First-principles data

a learned potential, harmonic, on a structure that the potential relaxed and DFT didn't run on Na3PO4 [Ccc2] finished: first phononic band gap edge ratio from a machine-learned interatomic potential (upper/lower, 1 when there is no gap) = 1.28, vibrational zero-point energy calculated with a machine learning force field = 74.2 meV atom⁻¹, vibrational entropy at 298 K from a machine-learning potential = 165.6 J/(mol K) [measured: Na3PO4 (P-421c): standard entropy = 41.54 cal/(mol K) (298.15 K, adiabatic calorimetry)]
a learned potential, harmonic, on a structure that the potential relaxed and DFT didn't run on Al2BeCaSi [I4mm] finished: first phononic band gap edge ratio from a machine-learned interatomic potential (upper/lower, 1 when there is no gap) = 1.17, vibrational zero-point energy calculated with a machine learning force field = 51.5 meV atom⁻¹, vibrational entropy at 298 K from a machine-learning potential = 110.5 J/(mol K)
PET-MAD, harmonic (on a structure that the potential relaxed and DFT didn't) run on CrCs3FO4 [I4/mcm] finished: first phononic band gap edge ratio from a machine-learned interatomic potential (upper/lower, 1 when there is no gap) = 1.08, vibrational zero-point energy calculated with a machine learning force field = 48.0 meV atom⁻¹, vibrational entropy at 298 K from a machine-learning potential = 320.4 J/(mol K), harmonic heat capacity at 298 K by a learned potential = 188.1 J/(mol K)
a learned potential, harmonic, on a structure that the potential relaxed and DFT didn't run on Ba3CaNd2Zn12 [Imm2] finished: first phononic band gap edge ratio from a machine-learned interatomic potential (upper/lower, 1 when there is no gap) = 1, vibrational zero-point energy calculated with a machine learning force field = 19.8 meV atom⁻¹, vibrational entropy at 298 K from a machine-learning potential = 790 J/(mol K)
PET-MAD, harmonic (on a structure that the potential relaxed and DFT didn't) run on AgBr6Nb [R-3] finished: first phononic band gap edge ratio from a machine-learned interatomic potential (upper/lower, 1 when there is no gap) = 1.19, vibrational zero-point energy calculated with a machine learning force field = 19.9 meV atom⁻¹, vibrational entropy at 298 K from a machine-learning potential = 374.4 J/(mol K), harmonic heat capacity at 298 K by a learned potential = 193.6 J/(mol K)
a learned potential, harmonic, on a structure that the potential relaxed and DFT didn't run on BaBiTeS2 [Pm] finished: first phononic band gap edge ratio from a machine-learned interatomic potential (upper/lower, 1 when there is no gap) = 1.11, vibrational zero-point energy calculated with a machine learning force field = 24.9 meV atom⁻¹, vibrational entropy at 298 K from a machine-learning potential = 211.5 J/(mol K)
PET-MAD, harmonic (on a structure that the potential relaxed and DFT didn't) run on CsPSr [P4/nmm], element: Cs finished: first phononic band gap edge ratio from a machine-learned interatomic potential (upper/lower, 1 when there is no gap) = 1.24, vibrational zero-point energy calculated with a machine learning force field = 21.0 meV atom⁻¹, vibrational entropy at 298 K from a machine-learning potential = 139.2 J/(mol K), harmonic heat capacity at 298 K by a learned potential = 72.3 J/(mol K), Cs phonon band center (MLIP) = 45 cm-1
a learned potential, harmonic, on a structure that the potential relaxed and DFT didn't run on AgH2Pd2 [I4/mmm] finished: first phononic band gap edge ratio from a machine-learned interatomic potential (upper/lower, 1 when there is no gap) = 1.32, vibrational zero-point energy calculated with a machine learning force field = 50.0 meV atom⁻¹, vibrational entropy at 298 K from a machine-learning potential = 136.0 J/(mol K)
a learned potential, harmonic, on a structure that the potential relaxed and DFT didn't run on B2Ir2Lu [Fddd] finished: first phononic band gap edge ratio from a machine-learned interatomic potential (upper/lower, 1 when there is no gap) = 1.35, vibrational zero-point energy calculated with a machine learning force field = 52.6 meV atom⁻¹, vibrational entropy at 298 K from a machine-learning potential = 142.0 J/(mol K)
PET-OMat, harmonic, on a structure that the potential relaxed and DFT didn't run on Cl5K4Rb [Pmmn] finished: first phononic band gap edge ratio from a machine-learned interatomic potential (upper/lower, 1 when there is no gap) = 1, vibrational zero-point energy calculated with a machine learning force field = 18.8 meV atom⁻¹, vibrational entropy at 298 K from a machine-learning potential = 451 J/(mol K)
a learned potential, harmonic, on a structure that the potential relaxed and DFT didn't run on Ca2MoO6Pb [Pc] finished: first phononic band gap edge ratio from a machine-learned interatomic potential (upper/lower, 1 when there is no gap) = 1.03, vibrational zero-point energy calculated with a machine learning force field = 59.7 meV atom⁻¹, vibrational entropy at 298 K from a machine-learning potential = 228 J/(mol K)
a learned potential, harmonic, on a structure that the potential relaxed and DFT didn't run on AgMg3Pd2Sc3 [P-62m] finished: first phononic band gap edge ratio from a machine-learned interatomic potential (upper/lower, 1 when there is no gap) = 1.12, vibrational zero-point energy calculated with a machine learning force field = 29.7 meV atom⁻¹, vibrational entropy at 298 K from a machine-learning potential = 321.3 J/(mol K)
a learned potential, harmonic, on a structure that the potential relaxed and DFT didn't run on RbBaCuC4 [R3m] finished: first phononic band gap edge ratio from a machine-learned interatomic potential (upper/lower, 1 when there is no gap) = 1.18, vibrational zero-point energy calculated with a machine learning force field = 67.5 meV atom⁻¹, vibrational entropy at 298 K from a machine-learning potential = 228.9 J/(mol K)
a learned potential, harmonic, on a structure that the potential relaxed and DFT didn't run on C4FeSc3 [Immm] finished: first phononic band gap edge ratio from a machine-learned interatomic potential (upper/lower, 1 when there is no gap) = 1.16, vibrational zero-point energy calculated with a machine learning force field = 79.6 meV atom⁻¹, vibrational entropy at 298 K from a machine-learning potential = 116.8 J/(mol K)
a learned potential, harmonic, on a structure that the potential relaxed and DFT didn't run on BaMg2Sb2 [P-3m1], element: Sb finished: first phononic band gap edge ratio from a machine-learned interatomic potential (upper/lower, 1 when there is no gap) = 1.36, vibrational zero-point energy calculated with a machine learning force field = 26.4 meV atom⁻¹, vibrational entropy at 298 K from a machine-learning potential = 191.0 J/(mol K), Sb phonon band center (MLIP) = 105 cm-1, rms displacement of Sb along one axis at 298 K from a machine-learned potential = 0.096 Å
PET-MAD, harmonic (on a structure that the potential relaxed and DFT didn't) run on Ni6GeBi3S4 [Cm] finished: first phononic band gap edge ratio from a machine-learned interatomic potential (upper/lower, 1 when there is no gap) = 1.06, vibrational zero-point energy calculated with a machine learning force field = 30.7 meV atom⁻¹, vibrational entropy at 298 K from a machine-learning potential = 525 J/(mol K), harmonic heat capacity at 298 K by a learned potential = 325 J/(mol K)
PET-MAD, harmonic (on a structure that the potential relaxed and DFT didn't) run on AlSiTe4Tl [I222], element: Tl finished: first phononic band gap edge ratio from a machine-learned interatomic potential (upper/lower, 1 when there is no gap) = 1.06, vibrational zero-point energy calculated with a machine learning force field = 26.4 meV atom⁻¹, vibrational entropy at 298 K from a machine-learning potential = 318.5 J/(mol K), harmonic heat capacity at 298 K by a learned potential = 163.8 J/(mol K), Tl phonon band center (MLIP) = 32 cm-1, rms displacement of Tl along one axis at 298 K from a machine-learned potential = 0.232 Å
a learned potential, harmonic, on a structure that the potential relaxed and DFT didn't run on AlCa3CoO6 [R-3c], element: Ca finished: first phononic band gap edge ratio from a machine-learned interatomic potential (upper/lower, 1 when there is no gap) = 1, vibrational zero-point energy calculated with a machine learning force field = 70.3 meV atom⁻¹, vibrational entropy at 298 K from a machine-learning potential = 178 J/(mol K), Ca phonon band center (MLIP) = 240 cm-1, rms displacement of Ca along one axis at 298 K from a machine-learned potential = 0.068 Å
PET-MAD, harmonic (on a structure that the potential relaxed and DFT didn't) run on KMg2Cd2As3 [P-4m2], element: K finished: first phononic band gap edge ratio from a machine-learned interatomic potential (upper/lower, 1 when there is no gap) = 1.08, vibrational zero-point energy calculated with a machine learning force field = 26.0 meV atom⁻¹, vibrational entropy at 298 K from a machine-learning potential = 313.6 J/(mol K), harmonic heat capacity at 298 K by a learned potential = 190.4 J/(mol K), K phonon band center (MLIP) = 73 cm-1
PET-MAD, harmonic (on a structure that the potential relaxed and DFT didn't) run on diselenium dichloride (Se2Cl2) [Pcca] finished: first phononic band gap edge ratio from a machine-learned interatomic potential (upper/lower, 1 when there is no gap) = 1.2, vibrational zero-point energy calculated with a machine learning force field = 24.7 meV atom⁻¹, vibrational entropy at 298 K from a machine-learning potential = 186.8 J/(mol K), harmonic heat capacity at 298 K by a learned potential = 94.4 J/(mol K)
a learned potential, harmonic, on a structure that the potential relaxed and DFT didn't run on RbSrAs [R-3m], element: Sr finished: first phononic band gap edge ratio from a machine-learned interatomic potential (upper/lower, 1 when there is no gap) = 1.06, vibrational zero-point energy calculated with a machine learning force field = 18.4 meV atom⁻¹, vibrational entropy at 298 K from a machine-learning potential = 136.8 J/(mol K), Sr phonon band center (MLIP) = 107 cm-1, rms displacement of Sr along one axis at 298 K from a machine-learned potential = 0.120 Å
PET-OMat, harmonic, on a structure that the potential relaxed and DFT didn't run on CoO6SrTe2 [P21] finished: first phononic band gap edge ratio from a machine-learned interatomic potential (upper/lower, 1 when there is no gap) = 1.29, vibrational zero-point energy calculated with a machine learning force field = 53.5 meV atom⁻¹, vibrational entropy at 298 K from a machine-learning potential = 259 J/(mol K)
PET-MAD, harmonic (on a structure that the potential relaxed and DFT didn't) run on Cl2HK4 [R-3m] finished: first phononic band gap edge ratio from a machine-learned interatomic potential (upper/lower, 1 when there is no gap) = 2.04, vibrational zero-point energy calculated with a machine learning force field = 30.5 meV atom⁻¹, vibrational entropy at 298 K from a machine-learning potential = 270.2 J/(mol K), harmonic heat capacity at 298 K by a learned potential = 161.7 J/(mol K)
PET-OMat, harmonic (on a structure that the potential relaxed and DFT didn't) run on Gd2O4SeU [R-3m] finished: first phononic band gap edge ratio from a machine-learned interatomic potential (upper/lower, 1 when there is no gap) = 1.22, vibrational zero-point energy calculated with a machine learning force field = 44.9 meV atom⁻¹, vibrational entropy at 298 K from a machine-learning potential = 218.4 J/(mol K), harmonic heat capacity at 298 K by a learned potential = 174.4 J/(mol K)
a learned potential, harmonic, on a structure that the potential relaxed and DFT didn't run on BaPtSb [P63/mmc], element: Sb finished: first phononic band gap edge ratio from a machine-learned interatomic potential (upper/lower, 1 when there is no gap) = 1.39, vibrational zero-point energy calculated with a machine learning force field = 17.9 meV atom⁻¹, vibrational entropy at 298 K from a machine-learning potential = 142.5 J/(mol K), Sb phonon band center (MLIP) = 125 cm-1, rms displacement of Sb along one axis at 298 K from a machine-learned potential = 0.105 Å
a learned potential, harmonic, on a structure that the potential relaxed and DFT didn't run on FHLi4Pd2 [P-6m2] finished: first phononic band gap edge ratio from a machine-learned interatomic potential (upper/lower, 1 when there is no gap) = 1.1, vibrational zero-point energy calculated with a machine learning force field = 64.9 meV atom⁻¹, vibrational entropy at 298 K from a machine-learning potential = 164.8 J/(mol K)
PET-MAD, harmonic (on a structure that the potential relaxed and DFT didn't) run on Ga2Ge4MoTc2 [I4mm] finished: first phononic band gap edge ratio from a machine-learned interatomic potential (upper/lower, 1 when there is no gap) = 1, vibrational zero-point energy calculated with a machine learning force field = 33.1 meV atom⁻¹, vibrational entropy at 298 K from a machine-learning potential = 274.5 J/(mol K), harmonic heat capacity at 298 K by a learned potential = 210.6 J/(mol K)
a learned potential, harmonic, on a structure that the potential relaxed and DFT didn't run on Au3CsRb2 [Cmcm], element: Cs finished: first phononic band gap edge ratio from a machine-learned interatomic potential (upper/lower, 1 when there is no gap) = 1.14, vibrational zero-point energy calculated with a machine learning force field = 9.9 meV atom⁻¹, vibrational entropy at 298 K from a machine-learning potential = 368.4 J/(mol K), Cs phonon band center (MLIP) = 61 cm-1, rms displacement of Cs along one axis at 298 K from a machine-learned potential = 0.164 Å
a learned potential, harmonic, on a structure that the potential relaxed and DFT didn't run on Li2N2Si [I-42d] finished: first phononic band gap edge ratio from a machine-learned interatomic potential (upper/lower, 1 when there is no gap) = 1.07, vibrational zero-point energy calculated with a machine learning force field = 95.9 meV atom⁻¹, vibrational entropy at 298 K from a machine-learning potential = 54.5 J/(mol K)
a learned potential, harmonic, on a structure that the potential relaxed and DFT didn't run on H9Zr8 [F-43m] finished: first phononic band gap edge ratio from a machine-learned interatomic potential (upper/lower, 1 when there is no gap) = 4.91, vibrational zero-point energy calculated with a machine learning force field = 127.9 meV atom⁻¹, vibrational entropy at 298 K from a machine-learning potential = 313 J/(mol K)
PET-MAD, harmonic (on a structure that the potential relaxed and DFT didn't) run on LiNSr2Te [P4/mmm], element: Sr finished: first phononic band gap edge ratio from a machine-learned interatomic potential (upper/lower, 1 when there is no gap) = 1.13, vibrational zero-point energy calculated with a machine learning force field = 35.3 meV atom⁻¹, vibrational entropy at 298 K from a machine-learning potential = 165.5 J/(mol K), harmonic heat capacity at 298 K by a learned potential = 114.0 J/(mol K), Sr phonon band center (MLIP) = 116 cm-1, rms displacement of Sr along one axis at 298 K from a machine-learned potential = 0.097 Å
a learned potential, harmonic, on a structure that the potential relaxed and DFT didn't run on Te6O11Cl2 [P21] finished: first phononic band gap edge ratio from a machine-learned interatomic potential (upper/lower, 1 when there is no gap) = 1.34, vibrational zero-point energy calculated with a machine learning force field = 58.0 meV atom⁻¹, vibrational entropy at 298 K from a machine-learning potential = 475 J/(mol K)